Simulation summary

Compound & Space group & Functional & Result \\
\hline
fluorite-type Al$_2$Pt & - & PET-OMat-S (machine-learned potential) & volume of the conventional unit cell 211.5 Å³; number of formula units Z 4 \\
MoNb$_2$Se$_4$Te$_2$ & P-6m2, No. 187 & rev-vdW-DF2 & volume of the conventional unit cell 210.5 Å³; number of atoms in the cell 9 \\
rock salt RbI & - & DFT (LDA) & volume of the conventional unit cell 358.2 Å³; number of formula units Z 4; volume per atom 44.78 Å³ \\
Si$_2$SnGe & P4/mmm, No. 123 & PET-OMAD-S (machine-learned potential) & volume of the conventional unit cell 78.55 Å³; number of formula units Z 1; volume per atom 19.64 Å³ \\
Al$_2$Ga$_2$P$_3$Sb & C2, No. 5 & PET-OMAD-S (machine-learned potential) & volume of the conventional unit cell 353.7 Å³; number of formula units Z 2; volume per atom 22.11 Å³ \\
NbZnLaBaO$_6$ & P1, No. 1 & MACE-MPA-0 (machine-learned potential) & volume of the conventional unit cell 138.1 Å³; number of formula units Z 1 \\
WS$_2$ & P6$_3$/mmc, No. 194 & DFT (LDA) & volume of the conventional unit cell 101.4 Å³; number of atoms in the cell 6; volume per atom 16.90 Å³ \\
Sn2BiSbTe5 & P1 & DFT (r2SCAN) & volume of the conventional unit cell 314.6 Å³; number of formula units Z 1; volume per atom 34.95 Å³ \\
NbGeSb & P4/nmm, No. 129 & DFT (r2SCAN) & volume of the conventional unit cell 114.8 Å³; number of formula units Z 2; volume per atom 19.13 Å³ \\
Mn$_5$C$_2$ & C2/c, No. 15 & r2SCAN+rVV10 & volume of the conventional unit cell (28 atoms) 285.6 Å³ \\
GaBN2 & P3m1 & SCAN & volume of the conventional unit cell (4 atoms) 35.25 Å³; volume per atom 8.813 Å³ \\
IrCa$_3$O$_6$ & R-3, No. 148 & DFT (r2SCAN) & volume of the conventional unit cell (hexagonal axes, 60 atoms) 828.6 Å³ \\
TiMo$_2$S$_2$Se$_4$ & P-3m1, No. 164 & rev-vdW-DF2 & volume of the conventional unit cell (9 atoms) 176.2 Å³ \\
GaYO3 & R-3c & DFT (PBE) & volume of the conventional unit cell (hexagonal axes, Z = 6) 340.0 Å³ \\
HfMn3B2 & P6/mmm & DFT (r2SCAN) & volume of the conventional unit cell (Z = 1) 67.14 Å³ \\
MoHfN & P4/nmm, No. 129 & r2SCAN+SOC & volume of the conventional unit cell 78.77 Å³; number of atoms in the cell 6 \\